DFT results

* Zn4La4SiGe3 (space group C2): DFT-r2SCAN conventional cell volume (24 atoms) 550.0 Å³
* LaPO4 (space group I4_1/amd): DFT-PBE unit cell volume (Z = 4) 340.4 Å³
* Co2IO6 (space group R3): DFT-r2SCAN cell volume V (hexagonal axes, Z = 3) 295.9 Å³, volume per atom 10.96 Å³
* delta-AlO2H (space group Pmn2_1): DFT-PBE cell volume (Z = 2) 58.32 Å³, volume per atom 7.290 Å³